DFT results

monoclinic Cu11 Y1 Zn1 (C2/m, monoclinic) by r2SCAN => calculated band gap 0.0 eV
weberite-type La3TaO7 (Cmcm, orthorhombic) by HSE06 => calculated band gap 5.0 eV; vs measured: band gap = 4.6 eV (orthorhombic weberite)
tetragonal Au4 Ga3 In1 La2 (P-4m2, tetragonal) by r2SCAN => calculated band gap 0.0 eV
Mg3CdSe4 (P-43m) by G0W0 with spin-orbit coupling => calculated band gap 3.7 eV
MnSeTe, sheet, two layers, parallel, Se over Mn by rVV10 => calculated band gap 0.0 eV
In2Al4As5P (P3m1), on the lattice of Ga2Al4As5P by HSE06 => calculated band gap 1.7 eV
tetragonal ordered Ta0.375Nb0.625 (P4/mmm, tetragonal) by HSE12s+SOC => calculated band gap 0.0 eV
RbK(OH)Br (P21/m) by HSE06 => calculated band gap 5.1 eV
SrAs2O6 (P-31m) by HSE06 => calculated band gap 5.6 eV
AlO(OH) (R3m) by HSE06 => calculated band gap 7.9 eV
SrCu2SiSe4 (I222) by HSE06 => calculated band gap 1.3 eV
cubic Se1 Te1 (Fm-3m, cubic) by HSE06 => calculated band gap 0.0 eV; vs measured: Se0.5Te0.5 (alloy, P3121): optical gap = 0.75 eV (approximate, nominal composition, optical absorption)
RbNaMgTe2 (I-4m2) by HSE06 => calculated band gap 2.6 eV
tetragonal SrC2, ε_biax = +1.2% in the (110) plane by HSE06 => calculated band gap 3.0 eV
tetragonal Ba4 Ge1 P1 (P4/mmm, tetragonal) by HSE06 => calculated band gap 0.0 eV
Ta2N (P-31m), -2.4% uniaxial strain along [1-100] by HSE12 => calculated band gap 0.0 eV; vs measured: unstrained Ta2N (phase not stated): band gap = 0 eV (metallic, no gap)
monoclinic Nb1 O6 Sb1 Sr1 (Cm, monoclinic) by DD-r²SCANH => calculated band gap 5.9 eV
monoclinic Hf2 Se8 Ti1 Zr1 (C2/m, monoclinic) by HSE06 => calculated band gap 0.7 eV
rhombohedral N7 P1 Sn4 (R3, rhombohedral) by r2SCAN => calculated band gap 0.8 eV
tetragonal Cd1 Li2 Mg1 P2 (P-4m2, tetragonal) by rMGGAC => calculated band gap 2.1 eV
orthorhombic B5 C1 N4 (Immm, orthorhombic) by r2SCAN => calculated band gap 0.0 eV
monoclinic Au5 Cr1 (C2/m, monoclinic), uniaxially strained by +2% along [001], zero transverse strain by BEEF-vdW => calculated band gap 0.0 eV
orthorhombic Ag1 La1 Si2 (Cmcm, orthorhombic) by HSE06 => calculated band gap 0.0 eV
trigonal Al2 Si2 Y1 (P-3m1, trigonal) by r2SCAN => calculated band gap 0.0 eV; vs measured: band gap = 0 eV (CaAl2Si2 type, a metal, no gap)